| compound | space group | functional | remark | result |
|---|---|---|---|---|
| CrVN2Cl2 | P-6m2 | rev-vdW-DF2 | not the ground state | cell volume (6 atoms) 93.80 Å³; volume per atom 15.63 Å³ |
| Cu₂PtCo | Pmmm, orthorhombic | GGA-PBEsol | - | cell volume (4 atoms) 48.91 Å³ |
| KSrNb2O6 | Fm-3m | r²SCAN | - | cell volume 517.6 Å³; number of atoms in the cell 40; volume per atom 12.94 Å³ |
| Co9S8 | Fm-3m | MACE-MPA-0 (machine-learned potential) | - | cell volume 942.8 Å³; number of formula units Z 4 |
| KRb₂GeBr₅ | Cmc2₁, orthorhombic | r2SCAN+rVV10 | - | cell volume (36 atoms) 1225 Å³ |
| Pb₅S₂I₆ | C2/m, monoclinic | r2SCANh | - | cell volume (26 atoms) 970.6 Å³; volume per atom 37.33 Å³ |
| BiCsS₂ | R3̄m, rhombohedral | HSE | - | cell volume (hexagonal axes, Z = 3) 366.5 Å³ |
| CaAg | Cmcm | SevenNet-l3i5 (machine-learned potential) | - | cell volume 219.2 Å³; number of atoms in the cell 8 |
| Hf₃SrBa₂O₉ | P4/mmm, tetragonal | SevenNet-l3i5 (machine-learned potential) | - | cell volume 219.4 Å³; number of atoms in the cell 15 |
| strontium zinc oxide | Cmcm, orthorhombic | MACE-MPA-0 (machine-learned potential) | - | cell volume (Z = 4) 229.0 Å³ |
| Cu₄Au₃Rh | I4/mmm, tetragonal | HSE | - | cell volume (16 atoms) 227.8 Å³; volume per atom 14.24 Å³ |
| Li2O | Pn-3m | PET-OMAD-S (machine-learned potential) | - | cell volume 71.04 Å³; number of atoms in the cell 6 |
| LaNiO3 | R-3c | GGA-PBE | - | cell volume (hexagonal axes) 344.4 Å³; number of atoms in the cell 30 |
| BeNi₂LiSi₂ | P3̄m1, trigonal | r²SCAN | - | cell volume (6 atoms) 62.70 Å³ |
| ScZrCo2 | Fm-3m | r²SCAN | - | cell volume 255.5 Å³; number of atoms in the cell 16 |
| Co₄Hf₆Si₃Ge₃ | Amm2, orthorhombic | SOGGA | - | cell volume 481.0 Å³; number of formula units Z 2; volume per atom 15.03 Å³ |
| SnSi₄C₅ | Imm2, orthorhombic | GFN1-xTB (tight binding) | - | cell volume 232.2 Å³; number of formula units Z 2 |
| Zr2N2O | I4/mmm | r²SCAN | - | cell volume (Z = 2) 178.3 Å³ |
| Ni₆Y₃Si₂ | Im3̄m, cubic | SevenNet-0 (machine-learned potential) | - | cell volume 677.4 Å³; number of atoms in the cell 44; volume per atom 15.39 Å³ |
| ScBiSe₃ | R3m, rhombohedral | r2SCAN+rVV10 | - | cell volume (hexagonal axes) 396.4 Å³; number of atoms in the cell 15 |
| Sn₄Y₅ | P6₃/mcm, hexagonal | r²SCAN | - | cell volume 497.3 Å³; number of formula units Z 2 |
| Zr₂SSe₃ | Cm, monoclinic | rev-vdW-DF2 | - | cell volume (12 atoms) 294.4 Å³; volume per atom 24.54 Å³ |
| InPt₂CdBa | F222, orthorhombic | HSEsol | - | cell volume 465.3 Å³; number of atoms in the cell 20 |
| LiPtSc₂ | Fm3̄m, cubic | GGA-PBE | - | cell volume (16 atoms) 288.1 Å³ |